With OFR2, we obtain for CuRhNb (#107) a conventional cell volume (Z = 2) of 86.69 Å³.
Calculations on Ni2CaSi2 (#139) with r2SCAN yield a conventional cell volume (Z = 2) of 151.4 Å³ and a volume per atom of 15.14 Å³.
With PBEsol, we obtain for Li2HSCl (Imma) a conventional cell volume (20 atoms) of 370.9 Å³ and a volume per atom of 18.54 Å³.
With r2SCAN, we obtain for Cs3MnBr5 (Cmcm) a conventional cell volume of 1345 Å³ and a number of formula units Z of 4.
Calculations on YSc6GaN8 (C2/m) with PBE yield a conventional cell volume of 377.3 Å³ and a number of formula units Z of 2.
With PET-OMat-S+D3(BJ) (machine-learned potential), we obtain for Zr4I4Br3Cl (#1) a conventional cell volume of 339.3 Å³, a number of formula units Z of 1 and a volume per atom of 28.27 Å³.
With r2SCAN+rVV10, we obtain for SbBrCl2 (#62) a conventional cell volume (Z = 4) of 477.3 Å³.
With r2SCAN, we obtain for V (#223) a conventional cell volume of 108.1 Å³, a number of atoms in the cell of 8 and a volume per atom of 13.51 Å³.